Calculated properties

When BiCs2SbSr2 (space group No. 99) is calculated with r2SCAN+rVV10, the volume of the unit cell (6 atoms) is 288.8 Å³.
We ran MACE-MPA-0 (machine-learned potential) on NaO5PTe (space group No. 2) and found that its volume of the unit cell is 230.9 Å³ and its number of atoms in the cell is 16.
We ran N12 on Pt5Si (space group No. 2) and found that its volume of the unit cell is 88.98 Å³ and its number of formula units Z is 1.
When cubic Heusler GeMn3 (space group No. 225) is calculated with r²SCAN (remark: doubtful), the volume of the unit cell is 206.1 Å³ and the number of formula units Z is 4.
We ran r2SCAN+rVV10 on AlBCoCrSe6 (space group No. 143) and found that its volume of the unit cell (Z = 8) is 1626 Å³.
When MnP-type PdSi (space group No. 62) is calculated with LDA, the volume of the unit cell is 114.4 Å³, the number of formula units Z is 4 and the volume per atom is 14.30 Å³.
When CoAl6 (space group C2/m) is calculated with EAM (force field), the volume of the unit cell (14 atoms) is 209.3 Å³.
We ran r²SCAN on CdHg2MgSe4 (space group No. 25) and found that its volume of the unit cell (8 atoms) is 228.6 Å³ and its volume per atom is 28.57 Å³.
We ran PET-OMAD-S (machine-learned potential) on NbRu4Sb4Ta3 (space group No. 215) and found that its volume of the unit cell is 229.6 Å³ and its number of formula units Z is 1.
When Na2SeSnTe (space group No. 11) is calculated with r²SCAN, the volume of the unit cell is 325.0 Å³ and the number of formula units Z is 2.
When As2BeGe (space group No. 160) is calculated with GGA-PBE, the volume of the unit cell (hexagonal axes, 12 atoms) is 245.0 Å³.
When LaAgSb2 (space group P4/nmm) is calculated with GGA-PBE, the volume of the unit cell is 214.8 Å³ and the number of formula units Z is 2.
When CPTa2 (space group No. 194) is calculated with LDA, the volume of the unit cell is 104.0 Å³, the number of formula units Z is 2 and the volume per atom is 13.00 Å³.
We ran r2SCAN+rVV10 on NaHg2O2Cl (space group Cccm) and found that its volume of the unit cell is 466.6 Å³ and its number of atoms in the cell is 24.
We ran BEEF-vdW on delta-S3Y2 (space group No. 11) and found that its volume of the unit cell (Z = 6) is 727.2 Å³ and its volume per atom is 24.24 Å³.
We ran r2SCAN+rVV10 on weberite Cd2O7Sb2 and found that its volume of the unit cell is 542.5 Å³ and its number of atoms in the cell is 44.
We ran revTPSS on beta-Ga2O3 (space group C2/m) and found that its volume of the unit cell (Z = 4) is 214.8 Å³.
When Au5Ca4Sn3 (space group No. 8) is calculated with r²SCAN, the volume of the unit cell is 569.3 Å³ and the number of formula units Z is 2.
We ran B3LYP on stannite-type Cu2GeS4Zn and found that its volume of the unit cell (16 atoms) is 317.1 Å³.
We ran r²SCAN on CaLa3Mg4 (space group No. 47) and found that its volume of the unit cell is 252.7 Å³ and its number of formula units Z is 1.
When CuO2Sn (space group No. 99) is calculated with rVV10, the volume of the unit cell (4 atoms) is 63.12 Å³.
When γ-InSe (space group No. 160) is calculated with RPBE (remark: it relaxed far from the starting structure), the volume of the unit cell (hexagonal axes) is 468.4 Å³, the number of atoms in the cell is 12 and the volume per atom is 39.03 Å³.
We ran r2SCAN+rVV10 on P2PdRb2 (space group No. 63) and found that its volume of the unit cell is 563.6 Å³, its number of formula units Z is 4 and its volume per atom is 28.18 Å³.
When SSeTeZn3 (space group No. 156) is calculated with PET-MAD-S 1.6 (machine-learned potential), the volume of the unit cell is 141.0 Å³ and the number of atoms in the cell is 6.